DFT results

crystal & symmetry & system & functional & result \\
\hline
LaCN2Cl & P21/m & biaxial ε∥ = -1.2%, (001) plane & vdW-DF & theoretical bandgap energy 3.38 eV \\
WSb2O6 & P-1 & (100) surface, ending in O over Sb, from the bulk band edges & r2SCAN & surface ionisation energy 6.64 eV \\
anti-Ruddlesden–Popper Ca4As2O & I4/mmm & (001) surface, ending in Ca over As, from the bulk band edges & r2SCAN & surface ionisation energy 3.74 eV \\
CdH2Se2O8 & P21/c & - & r2SCAN & electron m* at 6° relative to the c axis 0.48 m₀; effective mass of conduction electrons along a direction inclined 6° to the reciprocal lattice vector a* 0.49 m₀; me* along b 0.56 m₀ \\